{"formula": "Au3 Ga1 Zr2", "sg": "#69", "xc": "DFT-r2SCAN", "single-crystal elastic constant C11 [GPa]": 178, "single-crystal elastic constant C12 [GPa]": 94.7, "single-crystal elastic constant C13 [GPa]": 93.3, "single-crystal elastic constant C22 [GPa]": 270, "single-crystal elastic constant C23 [GPa]": 122, "single-crystal elastic constant C33 [GPa]": 271}
{"formula": "Al1 B6 Cr6 Si2", "sg": "#65", "xc": "DFT-r2SCAN", "crystallographic density Dx [g/cm^3]": 5.70, "E_hull (compound itself excluded from the hull) [meV per atom]": 26, "DOS at EF [per eV per atom]": 0.26}
{"formula": "B4 Gd1 O12 Sc3", "sg": "#2", "xc": "DFT-r2SCAN", "n-type DOS effective mass [m_0]": 1.5, "CB effective density of states at 300 K [per cm³]": 4.7e+19, "energy difference from the first conduction band to the next with the same spin [eV]": 0.07, "energy distance to the bottom of the conduction band of opposite spin [eV]": 0.03, "mh* [m_0]": 2.1, "hole DOS mass mdh [m_0]": 2.5}
{"formula": "Au2 Y2 Zn1", "sg": "#65", "xc": "WC", "density of electronic states g(E) within roughly 0.2 eV on either side of the Fermi level [states/eV per atom]": 0.779}